Computed values

Crystal  Space group  Method  Remark  Result
monoclinic K2Si2O5  Cc, no. 9  PET-OMat (a learned potential that was trained on PBE), at its own relaxed structure and not DFT's  -  unit cell volume 1736 Å³; number of formula units Z 12
trigonal Te  P3_221, no. 154  LAK  doubtful: it relaxed to a cell whose proportions differ from the given one's by over 8%  unit cell volume (3 atoms) 126.3 Å³
rhombohedral Mg6PtAu12  R-3, no. 148  DFT (r2SCAN)  -  unit cell volume (hexagonal axes) 1015 Å³; number of formula units Z 3
monoclinic Hf2Bi3Sb3  Cm, no. 8  DFT (LDA)  -  unit cell volume 405.2 Å³; number of atoms in the cell 16
cubic ZrH3  Fm-3m, no. 225  DFT (r2SCAN)  -  unit cell volume (Z = 4) 112.8 Å³; volume per atom 7.050 Å³
tetragonal ScAuAg2  P4mm, no. 99  DFT (r2SCAN)  -  unit cell volume 73.56 Å³; number of atoms in the cell 4; volume per atom 18.39 Å³
Pt2AlGa  P4/mmm  DFT (PBEsol)  -  unit cell volume 57.96 Å³; number of atoms in the cell 4; volume per atom 14.49 Å³
orthorhombic LiMo2O4  Imma, no. 74  r²SCAN+U  -  unit cell volume 333.2 Å³; number of formula units Z 4; volume per atom 11.90 Å³
tetragonal TaNbO5  I4/mmm, no. 139  DFT (r2SCAN)  -  unit cell volume (112 atoms) 1588 Å³; volume per atom 14.18 Å³
Tl2Au2ThTe4  C2/m  r²SCAN+rVV10  -  unit cell volume 546.1 Å³; number of atoms in the cell 18; volume per atom 30.34 Å³
tetragonal SrMnSbF  P4/nmm, no. 129  DFT (PBEsol)  -  unit cell volume 165.9 Å³; number of formula units Z 2
Lu  P63/mmc  OFR2  -  unit cell volume (2 atoms) 56.18 Å³
monoclinic Sc4BiTe4  C2/m, no. 12  DFT (r2SCAN)  -  unit cell volume 512.7 Å³; number of formula units Z 2
Ba3CaAu  Pm-3m  DFT (PBEsol)  -  unit cell volume (Z = 1) 252.1 Å³; volume per atom 50.42 Å³
monoclinic BaLa2TeO7  P2_1/c, no. 14  DFT (r2SCAN)  -  unit cell volume 651.6 Å³; number of formula units Z 4
orthorhombic Bi4ZrTi2O12  Aea2, no. 41  DFT (r2SCAN)  -  unit cell volume (76 atoms) 1035 Å³
tetragonal PrMnGe  P4/nmm, no. 129  DFT (r2SCAN)  doubtful  unit cell volume (6 atoms) 135.9 Å³
La4Bi2O6(SO4)Se2  P1  DFT (r2SCAN)  -  unit cell volume (Z = 2) 703.4 Å³
trigonal Li9Mg2CoO3  P-3m1, no. 164  PET-OMat-S (machine-learned potential)  -  unit cell volume (Z = 1) 199.1 Å³; volume per atom 13.28 Å³
tetragonal Ag2HgI4  P-42m, no. 111  r²SCAN+rVV10  -  unit cell volume (7 atoms) 256.5 Å³
rutile GeO2  -  rSCAN  -  unit cell volume (6 atoms) 55.74 Å³; volume per atom 9.290 Å³
TiCoCuIn  F-43m  DFT (r2SCAN)  -  unit cell volume (16 atoms) 233.4 Å³; volume per atom 14.59 Å³
tetragonal Cs2HgPdI6  I4/mmm, no. 139  r²SCAN+rVV10  -  unit cell volume (20 atoms) 814.8 Å³
CoMnSi2N4  Pc  DFT (r2SCAN)  -  unit cell volume 166.6 Å³; number of atoms in the cell 16